DFT results

- C4H10N4Na2O7 [P-1, triclinic]: r2SCAN+rVV10 electron mass (at 9° from a) 4.9 m_e, electron mass (at 21° from [111]) 23 m_e
- SrAgNiF6 [P21/c]: r2SCAN+U electron mass (at 20° from [101]) 2.6 m_e, electron mass (along b) 6.6 m_e, electron mass (at 3° from [10−1]) 33 m_e
- Rb3TaPo3Se [R3m, rhombohedral]: r2SCAN+rVV10 electron mass (in the ab plane) 0.90 m_e, electron mass (along c) 2.1 m_e
- HgCdPCl2 [C2/m, monoclinic]: r2SCAN+rVV10 electron mass (at 11° from c) 0.38 m_e, electron mass (along b) 0.39 m_e, electron mass (at 11° from the normal to the bc plane) 0.47 m_e
- CsAuPSeS2 [C2/m, monoclinic]: r2SCAN+rVV10 electron mass (along b) 0.27 m_e, electron mass (at 10° from c) 0.45 m_e, electron mass (at 10° from the normal to the bc plane) 1.6 m_e
- Cs4AuCl3 [Cmmm, orthorhombic]: r2SCAN+rVV10 electron mass (along c) 0.57 m_e, electron mass (along a) 0.61 m_e, electron mass (along b) 2.6 m_e
- Dy4Zr3O12 [P-1]: DFT-r2SCAN electron mass (at 12° from [011]) 1.2 m_e, electron mass (at 17° from [01−1]) 1.4 m_e, electron mass (at 16° from a) 6.2 m_e
- AgGaSnTe4 [I-4, tetragonal]: r2SCAN+rVV10 electron mass (in the ab plane) 0.49 m_e, electron mass (along c) 0.32 m_e
- CsRbNaF3 [P21/m]: DFT-r2SCAN electron mass (at 10° from the normal to the ab plane) 0.45 m_e, electron mass (at 10° from a) 0.52 m_e, electron mass (along b) 0.53 m_e
- RhSeBr [C2/m, monoclinic]: r2SCAN+rVV10 electron mass (at 5° from c) 0.27 m_e, electron mass (along b) 0.68 m_e, electron mass (at 5° from the normal to the bc plane) 1.2 m_e
- pearl ash [P6_3/mmc, hexagonal]: DFT-r2SCAN electron mass (in the ab plane) 0.69 m_e, electron mass (along c) 0.49 m_e
- Ba3InRuIrO9 [P6_3mc, hexagonal]: DFT-r2SCAN electron mass (in the ab plane) 23 m_e, electron mass (along c) 41 m_e
- KDy(SO4)2·H2O [P2_1/c, monoclinic]: DFT-r2SCAN electron mass (at 6° from c) 0.63 m_e, electron mass (along b) 0.64 m_e, electron mass (at 6° from the normal to the bc plane) 0.67 m_e
- Fe4Te3Se [P1, triclinic]: r2SCAN+rVV10 electron mass (at 12° from a) 2.5 m_e, electron mass (at 20° from [01−1]) 3.9 m_e, electron mass (at 24° from the normal to the ac plane) 11 m_e
- Na2HfTeO6 [R-3, rhombohedral]: DFT-r2SCAN electron mass (in the ab plane) 0.54 m_e, electron mass (along c) 0.55 m_e
- Ag2In2GeS6 [Cc, monoclinic]: DFT-r2SCAN electron mass (at 2° from [10−1]) 0.24 m_e, electron mass (at 2° from [101]) 0.26 m_e, electron mass (along b) 0.28 m_e
- TlAlThS4 [P2_1/m, monoclinic]: r2SCAN+rVV10 electron mass (along b) 1.1 m_e, electron mass (at 11° from a) 1.4 m_e, electron mass (at 11° from the normal to the ab plane) 5.6 m_e
- Cs2N2Te [R-3m, rhombohedral]: r2SCAN+rVV10 electron mass (in the ab plane) 1.6 m_e, electron mass (along c) 1.2 m_e
- CsRb2SiF7 [P4/mbm, tetragonal]: DFT-r2SCAN electron mass (in the ab plane) 0.48 m_e, electron mass (along c) 0.49 m_e
- Tl3MoO3F3 [R3, rhombohedral]: DFT-r2SCAN electron mass (in the ab plane) 2.8 m_e, electron mass (along c) 3.6 m_e
- C9H24Al2N2 [P2/c]: r2SCAN+rVV10 electron mass (along b) 0.70 m_e, electron mass (at 15° from a) 0.71 m_e, electron mass (at 15° from the normal to the ab plane) 0.99 m_e
- Mg3Mn5O4(BO3)4 [P1, triclinic]: r2SCAN+U electron mass (along b) 4.4 m_e, electron mass (at 2° from the normal to the bc plane) 25 m_e
- BiCdO2Br [P2_1/m, monoclinic]: r2SCAN+rVV10 electron mass (along a) 0.39 m_e, electron mass (normal to the ab plane) 0.54 m_e, electron mass (along b) 0.90 m_e
- SrAlVO5 [C2/c, monoclinic]: DFT-r2SCAN electron mass (at 11° from [101]) 2.6 m_e, electron mass (along b) 3.1 m_e, electron mass (at 12° from [10−1]) 3.9 m_e
- Ba6Zn6HfS14 [I4/mcm, tetragonal]: DFT-r2SCAN electron mass (in the ab plane) 3.1 m_e, electron mass (along c) 0.75 m_e
- AcRh2O6 [P-31m, trigonal]: DFT-r2SCAN electron mass (in the ab plane) 9.2 m_e
- β-K2SO4-type barium orthosilicate: DFT-r2SCAN electron mass (along c) 0.62 m_e, electron mass (along b) 0.71 m_e, electron mass (along a) 1.0 m_e
- Ba2SrTi2O7 [I4/mmm, tetragonal]: DFT-r2SCAN electron mass (in the ab plane) 0.47 m_e
- Sr10CuRu4O20 [I4/m, tetragonal]: DFT-r2SCAN electron mass (in the ab plane) 3.4 m_e
- PbTcO4Cl [C2/m, monoclinic]: r2SCAN+rVV10 electron mass (along [10−1]) 1.5 m_e, electron mass (along b) 4.6 m_e, electron mass (at 22° from [101]) 7.3 m_e
- Lu2GeO5 [P2_1/c, monoclinic]: DFT-r2SCAN electron mass (at 10° from [101]) 0.42 m_e, electron mass (along b) 0.44 m_e, electron mass (at 8° from [10−1]) 0.45 m_e
- C14H15N3 [Cc, monoclinic]: r2SCAN+rVV10 electron mass (along b) 3.8 m_e, electron mass (at 16° from the normal to the bc plane) 4.4 m_e, electron mass (at 16° from c) 11 m_e